DFT results

* Co3PdPt2 (space group P63/mcm, No. 193): r²SCAN cell volume V (Z = 2) 160.2 Å³
* AlGaTe5 (space group I-4): PBEsol unit-cell volume (14 atoms) 424.5 Å³
* FeSeO4 (space group Cmcm): r2SCAN+U unit cell volume 303.1 Å³, number of atoms in the cell 24, volume per atom 12.63 Å³
* FeSbO4 (space group Cmmm): HSE06 volume of the unit cell 132.5 Å³, number of atoms in the cell 12, volume per atom 11.04 Å³
* fcc palladium: MS2 unit-cell volume (4 atoms) 58.64 Å³, volume per atom 14.66 Å³
* CaZnSi2O6 clinopyroxene: rigid-ion Morse (force field) cell volume 444.8 Å³, number of atoms in the cell 40
* SrPb2O2I2 (space group C2/m, No. 12): optB88-vdW unit cell volume 420.8 Å³, number of formula units Z 2, volume per atom 30.05 Å³
* LaSc3O6 (space group R3, No. 146): PBEsol unit-cell volume (hexagonal axes, Z = 3) 374.5 Å³
* Ti2FeIrCo2Al2 (space group P-4m2, No. 115): MS-B86bl unit cell volume 102.7 Å³, number of formula units Z 1
* Zr3SeS (space group Cmcm, No. 63): r2SCAN+rVV10 unit-cell volume 409.5 Å³, number of atoms in the cell 20
* CsCo2PuBr8 (space group R-3, No. 148): r2SCAN+U+rVV10 unit-cell volume (hexagonal axes) 1171 Å³, number of formula units Z 3, volume per atom 32.52 Å³
* TiTa2NbO8 (space group C222): r²SCAN unit-cell volume (24 atoms) 282.7 Å³, volume per atom 11.78 Å³
* La4Sn2O (space group I4/mmm, No. 139): r²SCAN unit cell volume 418.0 Å³, number of atoms in the cell 14
* ScGaSb2 (space group R3m): r2SCAN+rVV10 conventional cell volume (hexagonal axes, Z = 3) 331.3 Å³
* titanium(II) sulfide (TiS) (space group P63/mmc, No. 194): PET-OMAD-S (machine-learned potential) unit cell volume 57.01 Å³, number of atoms in the cell 4
* Be3Zn3SeTe5 (space group P3m1, No. 156): r²SCAN volume of the conventional unit cell 295.8 Å³, number of formula units Z 1, volume per atom 24.65 Å³